Simulation summary

cubic BN (110) with a tetragonal GeO₂ (110) overlayer
functional: r²SCAN+rVV10
ideal work of separation (W_sep): 0.263 J/m²
d_min (film–substrate): 1.46 Å
interface dipole potential: -0.703 eV

AlF₃ (011̄2) with an Ir (111) overlayer
functional: r²SCAN+rVV10
remark: this method failed a lab check: a work of adhesion's change between two substrates
separation work: 0.420 J/m²
interfacial work of adhesion (bounded above by 2γ of the metal): 0.417 J/m²
wetting angle: 149 deg

cubic InSb (111)A with a hexagonal GaS (0001) overlayer
functional: r²SCAN+rVV10
ideal work of separation (W_sep): 0.25 J/m²
d_min (film–substrate): 3.43 Å

baddeleyite-structured ZrO₂ (001) with an Al (001) overlayer
functional: r²SCAN+rVV10
remark: this method failed its lab check
separation work: 1.31 J/m²
interfacial work of adhesion (bounded above by 2γ of the metal): 1.31 J/m²
wetting angle: 85 deg

α-GaGeTe (0001) with an α-Ta (111) overlayer
functional: r²SCAN+rVV10
remark: this method failed a lab check: work of separation
ideal work of separation (W_sep): 1.63 J/m²

orthorhombic GeS (001) with a tetragonal Sr₄P₂O (001) overlayer
functional: r²SCAN+rVV10
ideal work of separation (W_sep): 1.01 J/m²
d_min (film–substrate): 2.28 Å
interface dipole potential: -1.21 eV

tetragonal CuInS₂ (110) with an orthorhombic CoB (210) overlayer
functional: r²SCAN+rVV10
remark: this method failed a lab check: work of separation
ideal work of separation (W_sep): 1.46 J/m²

Im-3m Na(100) on P63/mcm Zr5Al3C(10-10)
functional: r²SCAN+rVV10
ideal work of separation (W_sep): 1.22 J/m²
d_min (film–substrate): 3.14 Å
work function difference (film minus the substrate): -1.99 eV

cubic CoSi (100) with a face-centered cubic Pt (100) overlayer
functional: r²SCAN+rVV10
ideal work of separation (W_sep): 4.38 J/m²
d_min (film–substrate): 2.26 Å
work function difference (film minus the substrate): 1.23 eV

rhombohedral BaNiF₆ (112̄0) with an orthorhombic NiSi (001) overlayer
functional: r²SCAN+rVV10
remark: this method failed a lab check: work of separation
ideal work of separation (W_sep): 2.30 J/m²

P63/mmc AuSn(0001) on R-3m Ca2PI(0001)
functional: r²SCAN+rVV10
remark: this method failed a lab check: work of separation
ideal work of separation (W_sep): 0.741 J/m²

InSe (0001) [P6₃/mmc] with a monoclinic NbAs₂ (201̄) overlayer
functional: r²SCAN+rVV10
remark: this method failed a lab check: work of separation
ideal work of separation (W_sep): 0.305 J/m²

tetragonal Sr₃SiO₅ (101) with an orthorhombic TiSi (001) overlayer
functional: r²SCAN+rVV10
remark: this method failed a lab check: work of separation
ideal work of separation (W_sep): 1.65 J/m²

tetragonal Bi₂O₂Se (101) with a trigonal MgI₂ (0001) overlayer
functional: r²SCAN+rVV10
ideal work of separation (W_sep): 0.239 J/m²
d_min (film–substrate): 3.47 Å
interface dipole potential: -0.104 eV

hexagonal Nb₃Se₄ (112̄0) with a monoclinic Ir₄Si₅ (001) overlayer
functional: r²SCAN+rVV10
ideal work of separation (W_sep): 1.46 J/m²
d_min (film–substrate): 2.47 Å
work function difference (film minus the substrate): -0.0479 eV

L12 Ni₃Si (100) with a hexagonal Mg (101̄0) overlayer, fit 4
functional: r²SCAN+rVV10
ideal work of separation (W_sep): 3.18 J/m²
d_min (film–substrate): 2.42 Å
work function difference (film minus the substrate): -1.39 eV

chalcopyrite AgAlTe₂ (110) with a cubic ZnTe (110) overlayer, fit 2
functional: r²SCAN+rVV10
ideal work of adhesion: 0.17 J/m²
closest approach of atoms across the junction: 2.63 Å
interface dipole energy: -0.22 eV

Fm-3m Ir(110) on Pm-3m RuAl(110), fit 3
functional: r²SCAN+rVV10
ideal work of separation (W_sep): 5.12 J/m²
d_min (film–substrate): 2.41 Å
work function difference (film minus the substrate): 0.509 eV

rhombohedral Al₂O₃ (0001) with a rhombohedral KPrTe₂ (0001) overlayer
functional: r²SCAN+rVV10
ideal work of separation (W_sep): 0.830 J/m²
d_min (film–substrate): 2.45 Å
interface dipole potential: -2.09 eV

HfSi (111) with a Bi (0001) overlayer
functional: r²SCAN+rVV10
separation work: 0.88 J/m²
wetting angle: 0 deg
equilibrium interfacial distance d_0: 1.91 Å

orthorhombic Ba₂PdF₆ (100) with a B1 LiF (100) overlayer
functional: r²SCAN+rVV10
ideal work of separation (W_sep): 0.402 J/m²
d_min (film–substrate): 1.87 Å
interface dipole potential: 0.0759 eV

cubic antiperovskite Na₃OCl (100) with a cubic AlAs (110) overlayer
functional: r²SCAN+rVV10
ideal work of separation (W_sep): 1.58 J/m²
d_min (film–substrate): 1.70 Å
interface dipole potential: 1.67 eV

cubic BaSnO₃ (110) with a γ-Sr₂GeSe₄ (010) overlayer
functional: r²SCAN+rVV10
ideal work of separation (W_sep): 1.10 J/m²
d_min (film–substrate): 2.44 Å
interface dipole potential: -0.228 eV

tetragonal Pt₂Si (112) with an orthorhombic CoGe₂ (110) overlayer
functional: r²SCAN+rVV10
ideal work of separation (W_sep): 2.80 J/m²
d_min (film–substrate): 2.16 Å
work function difference (film minus the substrate): -0.79 eV

Os(0001) on La-ended La2SiO5(010) (X1 oxyorthosilicate structure)
functional: r²SCAN+rVV10
remark: this method failed a lab check: a work of adhesion's change between two substrates
separation work: 1.11 J/m²
interfacial work of adhesion (bounded above by 2γ of the metal): 1.11 J/m²
wetting angle: 134 deg

cubic HfO₂ (111) with a cubic HfN (100) overlayer
functional: r²SCAN+rVV10
remark: this method failed a lab check: work of separation
ideal work of separation (W_sep): 1.65 J/m²

cubic VH₂ (111) with a body-centered cubic Nb (111) overlayer
functional: r²SCAN+rVV10
ideal work of separation (W_sep): 3.06 J/m²
d_min (film–substrate): 1.97 Å
work function difference (film minus the substrate): -0.819 eV

fcc Ni (111) with a face-centered cubic Pt (111) overlayer
functional: r²SCAN+rVV10
ideal work of separation (W_sep): 4.41 J/m²
d_min (film–substrate): 2.39 Å
work function difference (film minus the substrate): 0.812 eV

tetragonal Ca₂ZnN₂ (001) with a tetragonal XeIF₇ (001) overlayer
functional: r²SCAN+rVV10
ideal work of separation (W_sep): 6.76 J/m²
d_min (film–substrate): 1.90 Å
interface dipole potential: 6.20 eV

monoclinic Ba₂TiO₄ (001) with a cubic AgCl (100) overlayer
functional: r²SCAN+rVV10
ideal work of separation (W_sep): 0.774 J/m²
d_min (film–substrate): 2.23 Å
interface dipole potential: 2.25 eV

R3m CsGeI3(11-20) on Ia-3 Lu2O3(110)
functional: r²SCAN+rVV10
ideal work of separation (W_sep): 0.586 J/m²
d_min (film–substrate): 1.82 Å
interface dipole potential: 1.95 eV

YOF (0001) with a RuAl (110) overlayer
functional: r²SCAN+rVV10
remark: this method failed a lab check: a work of adhesion's change between two substrates
separation work: 0.480 J/m²
interfacial work of adhesion (bounded above by 2γ of the metal): 0.479 J/m²
wetting angle: 145 deg